First-principles data

## CsCuC₂ (space group P4₂/mmc)
GGA-PBEsol results
unit cell volume: 218.9 Å³
number of formula units Z: 2

## La2Ni2ZnB2 (space group C2/c)
GGA-PBE results
unit cell volume: 901.6 Å³
number of atoms in the cell: 56

## Cu₅Au₄Al (space group P1̄)
r2SCAN+rVV10 results
unit cell volume: 140.3 Å³
number of atoms in the cell: 10

## Be₃NbN₃ (space group P6₃/mmc)
r²SCAN results
unit cell volume: 443.5 Å³
number of formula units Z: 8

## Sc4Mg3Co (space group P4/mmm)
r²SCAN results
unit cell volume: 172.2 Å³
number of formula units Z: 1
volume per atom: 21.52 Å³

## Hf₂OsC (space group R3̄m)
r²SCAN results
unit cell volume (hexagonal axes): 181.8 Å³
number of formula units Z: 3

## Ti₂RuSi₂ (space group C2/m)
HISS results
unit cell volume: 142.9 Å³
number of formula units Z: 2
volume per atom: 14.29 Å³

## CdZn₃Se₄ (space group I4̄2m)
MACE-MPA-0 (machine-learned potential) results
unit cell volume (16 atoms): 403.5 Å³

## LaNiGe2Si (space group I4mm)
r2SCAN+rVV10 results
unit cell volume (Z = 2): 179.6 Å³

## Li₂MgS₂ (space group P4̄m2)
r2SCANh results
unit cell volume (5 atoms): 90.65 Å³
volume per atom: 18.13 Å³

## InAl₂B₅N₈ (space group P3m1)
HSE06+D3(BJ) results
unit cell volume: 170.6 Å³
number of formula units Z: 1
volume per atom: 10.66 Å³

## RbTlCa6Nb16O32 (space group P2)
r²SCAN results
unit cell volume (Z = 1): 742.0 Å³

## La₃FeSb (space group P4mm)
HSEsol results
unit cell volume: 138.7 Å³
number of formula units Z: 1

## BaCaCd2O4 (space group P4/mmm)
GGA-PBEsol results
unit cell volume: 127.1 Å³
number of formula units Z: 1
volume per atom: 15.89 Å³

## Na₃Li₃Sb₂ (space group P3̄m1)
r2SCAN+rVV10 results
unit cell volume (16 atoms): 382.9 Å³

## Cd₂NiPaO₆ (space group C2/m)
r2SCAN+U results
unit cell volume: 251.6 Å³
number of atoms in the cell: 20